Computed values

| Compound | Symmetry | Functional | Cell volume per atom [Å³ per atom] |
|---|---|---|---|
| Ti7Ni3Pt6N3 | Pm-3m | GGA-PBEsol | 12.6 |
| NiIr2 | Cmcm | r²SCAN | 13.1 |
| ZrMoN | Pmn2$_{1}$ | HSE | 13.5 |
| CsKNaH$_{3}$ | P2$_{1}$/m | r²SCAN | 22.2 |
| In$_{2}$GeS | Pmn2$_{1}$ | r²SCAN | 28.0 |
| Mg2CuAg5 | Pbam | r²SCAN | 16.7 |
| NaLiAgBi | F$\bar{4}$3m | LDA | 20.1 |
| BaFe$_{2}$PAs | I4mm | PET-OMat-S (machine-learned potential) | 19.2 |